First-principles data

When rhombohedral LiRbSi2Te3 (space group R3c) is calculated with r2SCAN meta-GGA, the magnetic moment is 0.00 μB per formula unit.